Simulation summary

With r2SCAN+U, we obtain for RbBa2PuO6 (P2_1/c, no. 14) a ΔE_hull of 0.0 meV per atom and a calculated density of 6.27 g/cm^3.

Calculations on La2Pt2O7 (Fd-3m, no. 227) with r2SCAN shifted to the HSE06 gap + spin-orbit coupling yield an optical absorption coefficient for vertical transitions at a wavelength of 589 nm of 0.00 per μm and an ideal solar cell efficiency for a 0.5 μm thick absorber with direct absorption only of 4.4 %.

With r2SCAN+rVV10, we obtain for Ba4Pt (P2/m) a C44 of 9.0 GPa, a C55 of 1.0 GPa, a C66 of 8.2 GPa, a C15 of 1.7 GPa, a C25 of -0.2 GPa and a C35 of -2.4 GPa.

Calculations on CuAu3 (Pm-3m, no. 221) with r²SCAN yield a heat of formation of -0.02 eV/atom. In the lab, CuAu3 (phase not stated) shows a formation enthalpy of -16.1 kJ/mol, or -0.0417 eV/atom (298 K).

With HSE, we obtain for the C_N-Ca_Al associate in wurtzite aluminum nitride (P6_3mc, no. 186) a binding energy Eb (positive = bound) for C_N^0 + Ca_Al^0 ⇌ (C_N–Ca_Al)^0 of 1.06 eV, a binding energy Eb (positive = bound) for C_N^0 + Ca_Al^-1 ⇌ (C_N–Ca_Al)^-1 of 0.71 eV and a binding energy Eb (positive = bound) for C_N^-1 + Ca_Al^-1 ⇌ (C_N–Ca_Al)^-2 of -0.89 eV.

With r2SCAN+rVV10, we obtain for Nb3SeBr7 (P3m1, no. 156) (at 300 K) a phonon thermal conductivity in the a direction inside one 100 nm grain of 3.4 W/mK, a grain-interior phonon thermal conductivity parallel to b at 100 nm grain size of 3.4 W/mK and a c-axis lattice thermal conductivity of a single 100 nm grain of 0.67 W/mK.

With HSE, we obtain for Ag4Hg2SiGeS8 (Pm, no. 6) a computed electronic band gap of 1.60 eV.

With r2SCAN+rVV10, we obtain for Cu2As (P6_3/mmc, no. 194) a computed electronic band gap of 0.00 eV.

Calculations on CdGaAlS4 (I-4, no. 82) with HSE yield a computed direct band gap of 3.70 eV and a bandgap calculated with spin–orbit coupling (SOC) of 3.70 eV.

With r2SCAN+rVV10, we obtain for Sc2S5 (P-1, no. 2) a calculated density of 2.44 g/cm^3, an E_compound − E_competing phases of 52 meV per atom and a cohesive energy (E_coh) of 4.93 eV/atom.

With r²SCAN, we obtain for Ag2Cr2SbS6 (C2/m, no. 12) (at 600 K) a third-order anharmonic force in classically sampled thermal configurations as a percent of the harmonic force of 24, a 100 × τ_4ph⁻¹/τ_total⁻¹ for heat-carrying modes of 24 and a wave-like tunneling share of κL in percent of 8.

With r2SCAN+rVV10, we obtain for hafnium trisulfide (001) with a scandium aluminate (001) overlayer a work of separation of 0.425 J/m², a minimum distance across the interface d_min of 2.94 Å and an interface dipole Δ of 0.825 eV.